| Formula | Symmetry | Theory | Result |
|---|---|---|---|
| trigonal RbBaUBr$_{6}$ | P$\bar{3}$1c | r2SCAN+U | size of the Ba NMR quadrupolar coupling C$_{Q}$ 23.7 MHz; position of the highest-frequency peak in the barium NQR spectrum 11.9 MHz; Br-site V$_{zz}$ -6.56 ×10²¹ V/m²; η of the EFG at Br 0.90; size of the Br NMR quadrupolar coupling C$_{Q}$ 48.9 MHz; position of the highest-frequency peak in the bromine NQR spectrum 27.6 MHz |
| InNpVCl6 | P-31c | r2SCAN+U | size of the V NMR quadrupolar coupling C$_{Q}$ 0.261 MHz; position of the highest-frequency peak in the vanadium NQR spectrum 0.056 MHz; Cl-site V$_{zz}$ -5.35 ×10²¹ V/m²; η of the EFG at Cl 0.68; size of the Cl NMR quadrupolar coupling C$_{Q}$ 10.6 MHz; position of the highest-frequency peak in the chlorine NQR spectrum 5.68 MHz |
| triclinic Cs$_{4}$CuGe$_{2}$O$_{7}$ | P$\bar{1}$ | r2SCAN+U | size of the Ge NMR quadrupolar coupling C$_{Q}$ 49.0 MHz; position of the highest-frequency peak in the germanium NQR spectrum 7.93 MHz |
| Ce2NSBr2 | Pmc21, orthorhombic | r2SCAN+rVV10 | size of the S NMR quadrupolar coupling C$_{Q}$ 2.17 MHz; position of the highest-frequency peak in the sulfur NQR spectrum 1.11 MHz |
| monoclinic MgZnV$_{2}$O$_{6}$ | Cm | r2SCAN+U | size of the Zn NMR quadrupolar coupling C$_{Q}$ 28.1 MHz; position of the highest-frequency peak in the zinc NQR spectrum 8.01 MHz |
| orthorhombic Rb$_{2}$Co$_{2}$PtS$_{4}$ | Fmmm | r²SCAN | size of the Co NMR quadrupolar coupling C$_{Q}$ 114 MHz; position of the highest-frequency peak in the cobalt NQR spectrum 24.1 MHz; S-site V$_{zz}$ 5.80 ×10²¹ V/m²; η of the EFG at S 0.62; size of the S NMR quadrupolar coupling C$_{Q}$ 9.74 MHz; position of the highest-frequency peak in the sulfur NQR spectrum 5.17 MHz |
| monoclinic CaHf$_{3}$Zr$_{2}$N$_{6}$ | C2/m | r²SCAN | size of the Zr NMR quadrupolar coupling C$_{Q}$ 5.98 MHz; position of the highest-frequency peak in the zirconium NQR spectrum 1.77 MHz |
| Sr2ZnSbO6 | I4/m | r²SCAN | size of the Zn NMR quadrupolar coupling C$_{Q}$ 0.927 MHz; position of the highest-frequency peak in the zinc NQR spectrum 0.278 MHz; Sb-site V$_{zz}$ 0.41 ×10²¹ V/m²; η of the EFG at Sb 0.00; size of the Sb NMR quadrupolar coupling C$_{Q}$ 5.45 MHz; position of the highest-frequency peak in the antimony NQR spectrum 1.63 MHz |
| orthorhombic MgPdIn$_{2}$ | Cmcm | r²SCAN | size of the Pd NMR quadrupolar coupling C$_{Q}$ 58.8 MHz; position of the highest-frequency peak in the palladium NQR spectrum 15.8 MHz; In-site V$_{zz}$ -7.88 ×10²¹ V/m²; η of the EFG at In 0.25; size of the In NMR quadrupolar coupling C$_{Q}$ 147 MHz; position of the highest-frequency peak in the indium NQR spectrum 24.4 MHz |
| SbH3SO4F6 | P-1 | r2SCAN+rVV10 | size of the S NMR quadrupolar coupling C$_{Q}$ 8.78 MHz; position of the highest-frequency peak in the sulfur NQR spectrum 4.50 MHz |
| CaTiO3 | R-3 | r²SCAN | size of the Ti NMR quadrupolar coupling C$_{Q}$ 9.53 MHz; position of the highest-frequency peak in the titanium NQR spectrum 2.04 MHz; O-site V$_{zz}$ -0.49 ×10²¹ V/m²; η of the EFG at O 0.53; size of the O NMR quadrupolar coupling C$_{Q}$ 0.301 MHz; position of the highest-frequency peak in the oxygen NQR spectrum 0.086 MHz |
| cubic Sr$_{3}$Ni$_{4}$Zn$_{4}$ | I$\bar{4}$3m | r²SCAN | size of the Ni NMR quadrupolar coupling C$_{Q}$ 4.76 MHz; position of the highest-frequency peak in the nickel NQR spectrum 2.38 MHz; Zn-site V$_{zz}$ -8.16 ×10²¹ V/m²; η of the EFG at Zn 0.00; size of the Zn NMR quadrupolar coupling C$_{Q}$ 24.1 MHz; position of the highest-frequency peak in the zinc NQR spectrum 7.22 MHz |